Calculated properties

At the DFT (r2SCAN) level, Ta8Au [I4/mmm, tetragonal] shows a DOS at EF of 0.69 per eV per atom. According to DFT (r2SCAN), NiAu2Ga2 [P2_1/m, monoclinic] has a DOS at EF of 0.35 per eV per atom. According to DFT (r2SCAN), Sr2Rh3PtGe4 [P-4m2, tetragonal] has a DOS at EF of 0.69 per eV per atom. At the r2SCAN+rVV10 level, Sn2PTe [R-3m, rhombohedral] shows a DOS at EF of 0.50 per eV per atom. At the DFT (r2SCAN) level, Ca6Ag5Si [Cmmm, orthorhombic] shows a DOS at EF of 0.53 per eV per atom. According to DFT (r2SCAN), MgZr3Ir4 [R-3m, rhombohedral] has a DOS at EF of 0.76 per eV per atom. At the DFT (r2SCAN) level, CeNi9Ge4 [I4/mcm, tetragonal] shows a DOS at EF of 0.87 per eV per atom. According to DFT (r2SCAN), RbFeZrS3 [Cmcm] has a DOS at EF of 0.23 per eV per atom. At the DFT (r2SCAN) level, PtCu2 [I41/amd] shows a DOS at EF of 0.50 per eV per atom. According to DFT (r2SCAN), YHgTl [P-3m1, trigonal] has a DOS at EF of 0.17 per eV per atom. At the DFT (r2SCAN) level, β-Sn shows a DOS at EF of 0.44 per eV per atom. At the r2SCAN+rVV10 level, Sc3ZrBi4 [Cmmm, orthorhombic] shows a DOS at EF of 0.36 per eV per atom. According to DFT (r2SCAN), Mg2Rh5B3 [P4/mbm] has a DOS at EF of 0.26 per eV per atom. At the DFT (r2SCAN) level, Sc2CrFe3 [P6_3/mmc, hexagonal] shows a DOS at EF of 0.70 per eV per atom. According to DFT (r2SCAN), LaPd8 [I4/mmm] has a DOS at EF of 0.96 per eV per atom. At the DFT (r2SCAN) level, Ba2PtAu [Fm-3m, cubic] shows a DOS at EF of 0.47 per eV per atom.